Simulation summary

r2SCAN gives Fr2AmB2O7 (C2/c) a ⟨V_Bader⟩(Fr) of 39.7 Å^3, a ⟨V_Bader⟩(Am) of 14.2 Å^3, a ⟨V_Bader⟩(B) of 1.8 Å^3 and a ⟨V_Bader⟩(O) of 16.9 Å^3.